Calculated properties

According to DFT-LDA, ScMnCu4 (space group F-43m) has a unit-cell volume (Z = 4) of 307.7 Å³. At the DFT (PBEsol) level, zinc-blende CdS shows a unit-cell volume (Z = 4) of 198.6 Å³ and a volume per atom of 24.83 Å³. According to r2SCAN meta-GGA, Zr3SrCS5 (space group P2/m) has a unit-cell volume of 1666 Å³ and a number of atoms in the cell of 80. At the r2SCAN meta-GGA level, Sc6Ti21C26 (space group Fm-3m) shows a unit-cell volume (Z = 4) of 2292 Å³. At the r2SCAN meta-GGA level, Nb2Co3Ni intermetallic (space group P63/mmc) shows a unit-cell volume (Z = 2) of 156.4 Å³. According to optB88-vdW, ZrHfI4Cl2 (space group C2) has a unit-cell volume of 531.4 Å³, a number of formula units Z of 2 and a volume per atom of 33.21 Å³. According to SevenNet-l3i5 (machine-learned potential), NbNiCuAl intermetallic (space group P-6m2) has a unit-cell volume of 113.5 Å³ and a number of formula units Z of 2. At the r2SCAN+U level, MgY2SiO6 (space group P21/c) shows a unit-cell volume (40 atoms) of 494.0 Å³ and a volume per atom of 12.35 Å³.